Computed values

| formula | symmetry | case | method | result |
|---|---|---|---|---|
| stannite CuZn2InS4 | I-42m | holes | HSE06 + spin-orbit coupling | Seebeck coefficient (1e+18 cm⁻³ doping, 900 K) 753 uV/K; Seebeck coefficient (1e+19 cm⁻³ doping, 900 K) 555 uV/K; Seebeck coefficient (1e+20 cm⁻³ doping, 900 K) 359 uV/K; Seebeck coefficient (1e+21 cm⁻³ doping, 900 K) 176 uV/K |
| Ba7Sr5 | C2/m | - | r²SCAN | elastic shear modulus 5.8 GPa; elastic modulus 14.3 GPa; Poisson ratio 0.24; D_calc 3.19 g/cm³; bulk modulus 9.4 GPa; elastic anisotropy (universal index) 2.7 |
| TaMo2O8 | Cm | - | r²SCAN+U | energy above the convex hull 44 meV atom⁻¹; D_calc 4.71 g/cm³; formation enthalpy with spin-orbit coupling -2.295 eV/atom |
| Hf3ZrSe3Te5 | P3m1 | chlorine at the tellurium position (site 1 of 5), sublattice concentration 1/20 | r²SCAN+D3(BJ) | substitutional energy -1.2 eV |